Computed values

When ZrBiO4 in No. 2 is calculated with r2SCAN+rVV10, the unit cell volume (Z = 4) is 313.2 Å³.
When Ga2AlAs3 in F222 is calculated with HISS, the unit cell volume (24 atoms) is 440.9 Å³ and the volume per atom is 18.37 Å³.
We ran r2SCAN on GaTlS2 in No. 140 and found that its unit cell volume (16 atoms) is 383.9 Å³.
When SnOS in No. 198 is calculated with PET-OMat-S (machine-learned potential), the unit cell volume (12 atoms) is 196.0 Å³.
We ran MACE-MPA-0 (machine-learned potential) on NbVZrN3 in No. 156 and found that its unit cell volume (6 atoms) is 64.09 Å³ and its volume per atom is 10.68 Å³.
When wurtzite AlN in No. 186 is calculated with rSCAN, the volume of the unit cell is 41.39 Å³ and the number of formula units Z is 2.
When Pt2RhSc5 in No. 55 is calculated with r2SCAN, the unit cell volume (Z = 2) is 310.7 Å³.
When Ti4N5 in No. 87 is calculated with PBEsol, the volume of the unit cell (18 atoms) is 179.3 Å³.
We ran PET-MAD-S 1.6 (machine-learned potential) on double perovskite Cs2AgInF6 in Fm-3m and found that its unit cell volume is 744.7 Å³ and its number of formula units Z is 4.
We ran PBEsol on SrCd2Au2Al2 in R-3m and found that its volume of the conventional unit cell (hexagonal axes) is 458.2 Å³ and its number of formula units Z is 3.
We ran PBE+D3 on NaK5Se3 in No. 189 and found that its unit-cell volume (9 atoms) is 322.1 Å³.
We ran PET-MAD-S 1.6 (machine-learned potential) on RaAuSeF in P4/nmm and found that its volume of the conventional unit cell (Z = 2) is 194.1 Å³.